HSE06 predicts that Na_{i}-Zr_{Si} in α-quartz silicon(IV) oxide (P3221, trigonal) has a binding energy (positive if they attract) (Fermi level at the valence band's top) of 0.16 eV, a binding energy (positive if they attract) (Fermi level at mid-gap) of 0.16 eV and a binding energy (positive if they attract) (between neutral defects) of 1.08 eV.

HSE06 predicts that monoclinic MnPu2N2Te2 (C2/m, monoclinic) has a calculated gap of one spin of 1.79 eV.

r²SCAN predicts that CaAgAsO4 (I-4) has an electron mass (in the ab plane) of 0.51 m_e and an electron mass (along c) of 0.50 m_e.

HSE06 predicts that a Li_{Cd} center in orthorhombic Cu2CdSiTe2S2 (Fmm2, orthorhombic) has a transition level above valence band (0/-1) of 0.05 eV and a transition level below conduction band (0/-1) of 1.12 eV.

r²SCAN shifted to the HSE06 gap with spin–orbit coupling predicts that trigonal SnAs4Te7 (P-3m1, trigonal) has a calculated onset above band gap of 0.14 eV, an onset of direct absorption at 10 per μm of 0.63 eV, a direct absorption at 589 nm of 130 per μm and an efficiency of an ideal solar cell 0.5 μm thick by direct absorption of 1.1 %.

r²SCAN+U predicts that trigonal MgNiFe2O6 (P-3m1, trigonal) has a calculated least direct gap of 0.41 eV.

r²SCAN+rVV10 gives monoclinic Ag3Te2Cl2 (C2/m, monoclinic) a plasma frequency of 2.28 eV, a rms Fermi velocity of 3.95 ×10⁵ m/s, a resistivity times mean free path of 42.6 ×10⁻¹⁶ Ω m², a lowest plasma frequency of 1.21 eV, a highest plasma frequency of 3.33 eV and a resistivity times mean free path along best axis of 25.8 ×10⁻¹⁶ Ω m².

r²SCAN predicts that tetragonal Sr2Au3Al4Ge (P-4m2, tetragonal) has a mean Bader basin volume (Sr) of 18.7 Å³, a mean Bader basin volume (Au) of 35.2 Å³, a mean Bader basin volume (Al) of 10.4 Å³ and a mean Bader basin volume (Ge) of 27.3 Å³.

r²SCAN+rVV10 shifted to the HSE06 gap gives orthorhombic AgPb2PaS5 (Cmc21, orthorhombic) a calculated onset above band gap of 0.35 eV, an onset of direct absorption at 10 per μm of 2.77 eV, a direct absorption at 589 nm of 0.00 per μm and an efficiency of an ideal solar cell 0.5 μm thick by direct absorption of 12.8 %.

r²SCAN with spin–orbit coupling predicts that hole carriers in orthorhombic Ba(OCN)I (Pnma, orthorhombic) has a Seebeck coefficient at 300 K (doping 1e+18 per cm³) of 632 μV/K, a Seebeck coefficient at 300 K (doping 1e+19 per cm³) of 434 μV/K, a Seebeck coefficient at 300 K (doping 1e+20 per cm³) of 242 μV/K and a Seebeck coefficient at 300 K (doping 1e+21 per cm³) of 66 μV/K.

r²SCAN with spin–orbit coupling gives electron transport in trigonal MoSeS (molybdenum sulfoselenide) (P-3m1, trigonal) (remark: The undoped crystal's own electrons and holes change the coefficient by 10 μV/K or more up to 10¹⁹ per cm³ at 900 K, and the second set's often at heavier doping and lower temperature too. Those values hang on the gap, and on giving electrons and holes the same relaxation time. r2SCAN usually makes a gap too narrow. HSE06 gives these bands a gap of 1.29 eV) a highest power factor over relaxation time (300 K) of 35 ×10¹⁰ W/(m K² s), a highest power factor over relaxation time (600 K) of 71 ×10¹⁰ W/(m K² s) and a highest power factor over relaxation time (900 K) of 89 ×10¹⁰ W/(m K² s).

PBEsol predicts that orthorhombic FeCo3B2 (Fmm2, orthorhombic) (remark: doubtful: the cell and its end members may not have kept one structure) has an energy of mixing from Fe2B and Co2B in the I4/mcm structure of 2.211 meV/atom.